Computed values

Task: estimate the r2SCAN+U result for YCrO4 (I41/amd).
Answer: Cr spin moment 0.80 Bohr magnetons

Task: estimate the r2SCAN+D3(BJ) result for Nb2PtS6 (C2/m) (-2.4% (001) biaxial strain).
Answer: density of states within about 0.2 eV of the Fermi energy 0.150 states/eV per atom, E_strain 9.897 meV per atom and mean in-plane stress σ∥ (positive = tensile) -3.377 GPa

Task: estimate the PBEsol on HSE06 bands + spin-orbit coupling result for AlBP2 (R3m) (+2.4% [1-100]/[0001] shear strain) (remark: doubtful).
Answer: mean mobility of electrons over crystal directions at 300 K 686.4 cm²/Vs and direction-averaged hole drift mobility at 300 K 317.8 cm²/Vs

Task: estimate the r2SCAN meta-GGA result for Mo5V4Zr (P4/mmm).
Answer: (ρλ)_max (worst transport axis) 14.6 ×10⁻¹⁶ Ω m²

Task: estimate the r2SCAN meta-GGA result for CrMo2Ta (P4mm).
Answer: unscreened intraband plasma energy 5.82 eV, lowest principal unscreened plasma frequency 5.40 eV, lowest plasmon energy ħω_pl 11.25 eV, percentage of solar radiation absorbed by an opaque slab 36 %, visible light transmittance of a 10 nm film 15 % and width of the hyperbolic frequency range 0.00 eV

Task: estimate the r2SCAN meta-GGA result for InAuO2 (R-3m) (temperature: 300, carriers: electrons, doping: 19).
Answer: ratio of the maximum n-type power factor along the best axis to the worst-axis power factor at the same carrier concentration (AMSET, 300 K) 1.1, peak n-type ZT at 300 K with an assumed lattice thermal conductivity 0.15, conduction-band deformation potential 7.2 eV, high-frequency dielectric constant used as input to AMSET 5.8 and static dielectric constant εs (AMSET input) 9.1

Q: What does r2SCAN+U give for copper(I) vanadate (Cu3VO4) (Pnma)?
A: The crystallographic density Dx is 5.46 g/cm^3 and the energy above the lowest-energy combination of other phases is 67 meV per atom.

Task: estimate the r2SCAN meta-GGA result for Cu4RhY (F-43m).
Answer: plasma frequency ωp 3.76 eV, rms electron group velocity at EF 3.68 ×10⁵ m/s and product of electrical resistivity ρ and carrier mean free path λ 14.3 ×10⁻¹⁶ Ω m²

Q: What does r2SCAN with HSE06 band edges give for the V(O) defect in orthorhombic perovskite scandium aluminate (Wyckoff 8d, x = 0.19, y = 0.56, z = 0.69, optimal growth conditions for forming this defect)?
A: The ΔEf(q = +2) with the Fermi energy at the VBM is -5.77 eV, the ΔEf(q = +1) with the Fermi energy at the VBM is -2.45 eV, the ΔEf(q = 0) with the Fermi energy at the VBM is 1.46 eV and the ΔEf(q = -1) with the Fermi energy at the VBM is 7.33 eV.

Q: What does r2SCAN+rVV10 shifted to the HSE06 gap give for Hg3UTe2Cl6 (P21/c)?
A: The energy at which direct absorption first reaches 1 per micrometre is 4.03 eV, the calculated absorption onset relative to the band gap is 0.89 eV, the energy at which direct absorption first reaches 10 per micrometre is 5.44 eV, the direct optical absorption coefficient α at λ = 589 nm is 0.00 per μm and the ideal solar cell efficiency for a 0.5 μm thick absorber with direct absorption only is 0.6 %.

Q: What does HSE06 hybrid DFT give for Mo5WNb4(1 1 0) (P4/mmm) (9.0 Å thick) (remark: doubtful)?
A: The density of states within about 0.2 eV of the Fermi energy is 0.560 states/eV per atom.

Task: estimate the r2SCAN meta-GGA result for β-barium hexafluorozirconate.
Answer: average volume of barium atoms by Bader partitioning 23.5 Å^3, average volume of zirconium atoms by Bader partitioning 9.3 Å^3 and average volume of fluorine atoms by Bader partitioning 14.3 Å^3

Task: estimate the r2SCAN+rVV10 result for Fm-3m Pt(110) on I4/mmm ZrH2(112), fit 3.
Answer: interface separation energy 3.88 J m⁻², shortest interatomic distance across the interface 2.18 angstrom and contact potential 2.27 eV

Task: estimate the r2SCAN meta-GGA result for CuIrHfSc (F-43m).
Answer: shear modulus 54.3 GPa, Young's modulus of elasticity 146 GPa, Poisson's ratio (μ) 0.35, crystallographic density Dx 11.7 g/cm^3, B 158 GPa and elastic anisotropy (universal index) 0.48

Task: estimate the r2SCAN meta-GGA result for Pd5MgYSi2 (P4/mmm).
Answer: (ρλ)_max (worst transport axis) 38.8 ×10⁻¹⁶ Ω m²

Task: estimate the r2SCAN+rVV10 result for Bi2OSCl2 (Pmc21).
Answer: cell volume per atom 22.2 Å³/atom

Task: estimate the BLYP result for η-Sn4Au (Ccce).
Answer: formation energy 0.06 eV per atom
Measurements on Sn4Au (η, Aea2) find a formation enthalpy of -38.7 kJ/mol (273 K).

Q: What does r2SCAN meta-GGA give for UPu2S5 (Pnma)?
A: The crystallographic density Dx is 8.34 g/cm^3.

Q: What does r2SCAN+rVV10 give for Ba2AsTe5 (Cm)?
A: The magnitude of CQ(As) is 68.2 MHz and the highest NQR transition frequency for As is 34.1 MHz.

Task: estimate the r2SCAN+rVV10 result for Bi3InAu4Ba2 (P-4m2).
Answer: N(EF) with SOC 0.35 per eV per atom

Q: What does r2SCAN+rVV10 give for ZrAs2O5 (P-1)?
A: The shear modulus is 35 GPa and the Young's modulus of elasticity is 86 GPa.

Q: What does r2SCAN meta-GGA give for F on O's site next to N on O's site in rutile SnO2 (P42/mnm) (remark: F_O–N_O(+5) may not be converged; the host may rearrange around F_O–N_O(+5))?
A: The metastable transition level (5+/4+) above Ev is -0.24 eV.

Q: What does HSE06 hybrid DFT give for sodium monouranate (Na2UO4) (Pbam)?
A: The calculated E_gap is 3.86 eV.

Task: estimate the r2SCAN+rVV10 result for stannum indium sulfide (In4SnS8) (R3m).
Answer: aa component of the lattice thermal conductivity tensor at 300 K (BTE with r2SCAN force constants) 3.32 W/m·K, b-axis κl at T = 300 K obtained by solving the BTE with the r²SCAN functional 3.32 W/m·K, c-axis κ_lat at 300 K from first-principles Boltzmann transport (r²SCAN) 3.63 W/m·K, r2SCAN BTE mean free path Λ50 at 50% thermal conductivity accumulation at 300 K 106.4 nm, r2SCAN-BTE orientationally averaged lattice thermal conductivity at 300 K in the isotopically pure limit 3.43 W/m·K and four-phonon scattering fraction for heat-carrying modes at 300 K from the Boltzmann transport equation with r2SCAN 8.2 %